We ran HSE06+D3 on Cs₂PdSe₈ (I4₁/acd) and found that its unit-cell volume (Z = 8) is 2746 Å³.
We ran revTPSS on Ta₃Ag (Cmmm) and found that its unit-cell volume is 139.3 Å³, its number of atoms in the cell is 8 and its volume per atom is 17.42 Å³.